PBEsol on HSE06 bands with spin–orbit coupling predicts that Al2PSb [P-4m2] (-1% uniaxial strain along [100]) has an electron mobility along the stress direction at 300 K of 536.6 cm²/(V s).